DFT results

HSE06 run on K2AuAsS4 (space group No. 11) finished: calculated bandgap = 1.78 eV